{"formula": "I10NiY6", "sg": "P-1", "xc": "r2SCAN+rVV10", "V_zz(Ni) [×10²¹ V/m²]": -1.10, "EFG asymmetry parameter η at the Ni site": 0.41, "magnitude of the Ni quadrupole coupling constant [MHz]": 4.31, "maximum nickel nuclear quadrupole resonance (NQR) frequency [MHz]": 2.22}
{"formula": "Ba3Cl2O5Tb2", "sg": "I4/mmm", "xc": "r2SCAN", "V_zz(Cl) [×10²¹ V/m²]": 0.92, "EFG asymmetry parameter η at the Cl site": 0.00, "magnitude of the Cl quadrupole coupling constant [MHz]": 1.82, "maximum chlorine nuclear quadrupole resonance (NQR) frequency [MHz]": 0.909}
{"formula": "C30H22N2S6", "sg": "P-1", "xc": "r2SCAN+rVV10", "V_zz(N) [×10²¹ V/m²]": -5.68, "EFG asymmetry parameter η at the N site": 0.17, "magnitude of the N quadrupole coupling constant [MHz]": 2.81, "maximum nitrogen nuclear quadrupole resonance (NQR) frequency [MHz]": 2.22}
{"formula": "K3Bi2ScTe6", "sg": "C2/m", "xc": "r2SCAN+rVV10", "V_zz(Bi) [×10²¹ V/m²]": -1.79, "EFG asymmetry parameter η at the Bi site": 0.12, "magnitude of the Bi quadrupole coupling constant [MHz]": 18.2, "maximum bismuth nuclear quadrupole resonance (NQR) frequency [MHz]": 3.04, "V_zz(Sc) [×10²¹ V/m²]": 0.34, "EFG asymmetry parameter η at the Sc site": 0.50}
{"formula": "N2Sc3Zn", "sg": "P63/mmc", "xc": "r2SCAN", "V_zz(Zn) [×10²¹ V/m²]": -11.3, "EFG asymmetry parameter η at the Zn site": 0.00, "magnitude of the Zn quadrupole coupling constant [MHz]": 33.3, "maximum zinc nuclear quadrupole resonance (NQR) frequency [MHz]": 9.98, "V_zz(N) [×10²¹ V/m²]": 0.27, "EFG asymmetry parameter η at the N site": 0.00}
{"formula": "C16H14BrNO4", "sg": "P21", "xc": "r2SCAN+rVV10", "V_zz(N) [×10²¹ V/m²]": -10.7, "EFG asymmetry parameter η at the N site": 0.07, "magnitude of the N quadrupole coupling constant [MHz]": 5.30, "maximum nitrogen nuclear quadrupole resonance (NQR) frequency [MHz]": 4.07, "V_zz(Br) [×10²¹ V/m²]": 74.3, "EFG asymmetry parameter η at the Br site": 0.09}
{"formula": "CoF6K2", "sg": "Fm-3m", "xc": "r2SCAN+U", "V_zz(K) [×10²¹ V/m²]": 0.134, "EFG asymmetry parameter η at the K site": 0.00, "magnitude of the K quadrupole coupling constant [MHz]": 0.196, "maximum potassium nuclear quadrupole resonance (NQR) frequency [MHz]": 0.098, "V_zz(Co) [×10²¹ V/m²]": 14.8, "EFG asymmetry parameter η at the Co site": 0.00}
{"formula": "In4PtY", "sg": "Cmcm", "xc": "r2SCAN", "V_zz(Y) [×10²¹ V/m²]": 7.64, "EFG asymmetry parameter η at the Y site": 0.44}